When the (01-15) rhombohedral Fe2Co2Ga surface (R-3m, rhombohedral) (slab: large) is calculated with r2SCAN meta-GGA, the E_ads(O) from r2SCAN is -0.834 eV.